| formula | symmetry | method | vibrational Helmholtz free energy at 50 K [meV/atom] | vibrational Helmholtz free energy at 100 K [meV/atom] | vibrational Helmholtz free energy at 200 K [meV/atom] | vibrational Helmholtz free energy at 298 K [meV/atom] | vibrational Helmholtz free energy at 600 K [meV/atom] | vibrational Helmholtz free energy at 1000 K [meV/atom] |
|---|---|---|---|---|---|---|---|---|
| Rb2PbO3 | Cmc21 | r2SCAN | 38 | 33 | 12 | -18 | -153 | -391 |
| Ca3TeSe2 | P-3m1 | r²SCAN+rVV10 | 26 | 22 | 1 | -31 | -174 | -424 |
| SrNi$_2$V$_2$O$_8$ | R$\bar{3}$ | r²SCAN+U | 69 | 68 | 58 | 40 | -49 | -221 |
| SrMgH4 | Cmc21 | r2SCAN | 124 | 123 | 116 | 104 | 43 | -83 |
| BiScO$_3$ | P2$_1$/c | r2SCAN | 57 | 54 | 43 | 23 | -76 | -263 |
| L12 Mn3Rh | Pm-3m | r2SCAN | 33 | 30 | 14 | -12 | -137 | -362 |
| Y$_2$Se$_2$S | Immm | r²SCAN+rVV10 | 29 | 24 | 4 | -27 | -166 | -410 |
| Cs$_2$B$_{12}$H$_{12}$ | Fm$\bar{3}$ | r2SCAN | 180 | 178 | 172 | 164 | 117 | 15 |
| KH$_2$PO$_2$ | C2/c | r2SCAN | 129 | 126 | 113 | 94 | 8 | -151 |
| Cu(O$_2$)F | C222$_1$ | r²SCAN+rVV10 | 70 | 69 | 60 | 43 | -44 | -214 |
| Sr$_2$MgAs$_2$ | Cmc2$_1$ | r²SCAN+rVV10 | 27 | 22 | 0.0 | -33 | -177 | -428 |
| LaCr$_4$Se$_8$ | R$\bar{3}$m | r2SCAN | 28 | 24 | 3 | -29 | -171 | -418 |
| Cs2Co3S4 | Ibam | r2SCAN | 31 | 26 | 5 | -27 | -167 | -412 |
| Rh2O3(II)-type In$_2$O$_3$ | - | r2SCAN | 60 | 59 | 49 | 31 | -60 | -237 |
| B1 YP | - | r2SCAN | 38 | 36 | 21 | -3 | -120 | -334 |
| Ho$_2$Te$_4$O$_{11}$ | C2/c | r2SCAN | 61 | 59 | 47 | 27 | -71 | -257 |
| ordered Ga$_{0.25}$Al$_{0.75}$N | Pmn2$_1$ | r2SCAN | 94 | 93 | 89 | 80 | 23 | -106 |
| GaCr$_5$Se$_8$ | F$\bar{4}$3m | r2SCAN | 32 | 29 | 11 | -17 | -148 | -379 |
| ZnAsF$_5$ | C2/c | r2SCAN | 48 | 44 | 30 | 6 | -107 | -315 |
| hexagonal BaCl$_2$ | - | r²SCAN+rVV10 | 22 | 16 | -9 | -45 | -202 | -470 |